Within r²SCAN, the (01-15) sodium tantalum oxide surface [No. 161] is found to have a specific surface energy of 1.3 J m⁻².
Ti8C3N [No. 186] was studied in r²SCAN, where its stiffness coefficient c11 equals 299 GPa, its stiffness coefficient c12 equals 116 GPa, its stiffness coefficient c13 equals 81.3 GPa, its stiffness coefficient c33 equals 324 GPa and its stiffness coefficient c44 equals 69.1 GPa.
Pb2CdO2Cl2 [C2/m] was studied in r²SCAN+rVV10, where its stiffness coefficient c11 equals 82.1 GPa, its stiffness coefficient c12 equals 37.4 GPa, its stiffness coefficient c13 equals 18.1 GPa, its stiffness coefficient c22 equals 72.9 GPa, its stiffness coefficient c23 equals 25.5 GPa and its stiffness coefficient c33 equals 44.9 GPa.
ordered In0.5Al0.5Se [No. 122] (external pressure of 2 GPa) was studied in GLLB-SC, where its calculated band gap Eg equals 2.0 eV.
Cs3PdH7 [No. 127] was studied in r²SCAN, where its electron eff. mass (ab plane) equals 0.55 m_0 and its electron effective mass along [001] equals 2.3 m_0.
Within GGA-PBEsol, delafossite YCuO2 [No. 166] (ε_biax = +0.8% in the (0001) plane) (remark: doubtful) is found to have an average κL at 300 K of 16.66 W/mK, a lattice thermal conductivity in the c direction at 300 K of 19.22 W/mK and an orientation-averaged phonon thermal conductivity at 300 K for isotopically pure material of 16.90 W/mK.
KMgBO3 [No. 198] was studied in r²SCAN, where its specific isochoric heat capacity cv at T = 298 K equals 0.842 J g⁻¹ K⁻¹.
WAl3 [C2/m] was studied in r²SCAN, where its stiffness coefficient c44 equals 133 GPa, its stiffness coefficient c55 equals 90.7 GPa, its stiffness coefficient c66 equals 134 GPa, its stiffness coefficient c15 equals -2.3 GPa, its stiffness coefficient c25 equals 0.0 GPa and its stiffness coefficient c35 equals -23.2 GPa.
BeZnS2 [No. 115] was studied in GGA-PBEsol, where its softest optical mode frequency at q = 0 (negative if unstable) equals 142.4 1/cm, its ε∞ (isotropic average) equals 5.737, its average κL at 300 K equals 29.77 W/mK, its κph(300 K) perpendicular to the c axis equals 33.74 W/mK, its lattice thermal conductivity in the c direction at 300 K equals 21.82 W/mK and its orientation-averaged phonon thermal conductivity at 300 K for isotopically pure material equals 33.06 W/mK.
Within HSE, Br on O's site in amorphous Sc2O3 (mean over sites) (remark: this method missed its lab check; a learned potential made the glass) is found to have a vertical charge transition level above the VBM, charge 0 to +1 of 3.67 eV and a vertical charge transition level below the CBM, charge 0 to +1 of 1.85 eV.
Within r²SCAN, TiCrMn [No. 74] is found to have an ε′(633 nm) of 2.0 and an absorptive part ε2 of the complex permittivity for 633 nm light of 38.
Within r²SCAN, Mg3TiAu12 [No. 123] is found to have a closest Au–Au contact distance of 2.88 Å, a Ti–Au nearest-neighbor distance of 2.88 Å and a Mg–Au nearest-neighbor distance of 2.90 Å.
Fr2PuO3 [Cmc21] was studied in r²SCAN+rVV10 shifted to the HSE06 gap, where its na(589 nm) equals 1.88, its refractive index along the b axis at 589 nm equals 1.97 and its index of refraction along c at a wavelength of 589 nm equals 1.99.
YScCu2Ge2 [P-3m1] was studied in r²SCAN, where its reflectance at 450 nm equals 39 %, its reflectance at 550 nm equals 48 %, its reflectance at 633 nm equals 55 % and its reflectance at 650 nm equals 57 %.
Sr2Pt4ZnSi3 [No. 115] was studied in r²SCAN, where its EFG tensor eigenvalue Vzz for Sr equals -1.88 ×10²¹ V/m², its EFG asymmetry parameter η at the Sr site equals 0.90, its abs(CQ) for Sr equals 13.9 MHz, its Sr NQR frequency ν_NQR (highest line) equals 2.15 MHz, its EFG tensor eigenvalue Vzz for Zn equals 3.85 ×10²¹ V/m² and its EFG asymmetry parameter η at the Zn site equals 0.00.
Within r²SCAN+rVV10, AlTa3Te6 [No. 62] is found to have a mean atoms-in-molecules (AIM) charge on Al of 1.23 e, a mean atoms-in-molecules (AIM) charge on Ta of 1.07 e and a mean atoms-in-molecules (AIM) charge on Te of -0.74 e.
Within r²SCAN, Mo3FeB3 [Cmcm] is found to have an EFG tensor eigenvalue Vzz for Fe of 1.56 ×10²¹ V/m² and an EFG asymmetry parameter η at the Fe site of 0.58.
Within GGA-PBEsol, monoclinic AlNbO4 [C2/m] (+3% uniaxial strain along [010], other dimensions held) is found to have a softest optical mode frequency at q = 0 (negative if unstable) of 103.0 1/cm, an ε∞ (isotropic average) of 4.213 and a direction-averaged n(0) of 2.053.
Within r²SCAN with HSE06 band edges, the Li(Mg) defect in barium magnesium fluoride [No. 36] is found to have a PL FWHM (300 K, electron capture, initial charge 0) of 1.01 eV.
Within r²SCAN shifted to the HSE06 gap, Tl2RuW3O12 [No. 12] is found to have a refractive index extrapolated to infinite wavelength of 2.47, a high-frequency dielectric constant ε∞ of 6.08, a refractive index at a wavelength of 589 nm of 2.60, a long-wavelength refractive-index anisotropy of 0.245, a birefringence (λ = 589 nm) of 0.332 and an E_onset (direct absorption, α = 1/μm) of 1.62 eV.
MnPSe3 [R-3] was studied in GGA-PBE, where its E_form equals -0.3 eV atom⁻¹.
Within MN15-L, SrPdFeAs2 [F222] is found to have a magnetic moment per atom of 0.0 μB/atom.
MgTi2O2(PO4)2 [No. 43] was studied in r²SCAN shifted to the HSE06 gap, where its na(589 nm) equals 1.96, its refractive index along the b axis at 589 nm equals 1.82 and its index of refraction along c at a wavelength of 589 nm equals 1.94.
NaAgThBr6 [No. 102] was studied in r²SCAN+rVV10, where its average volume per atom equals 32 A^3/atom.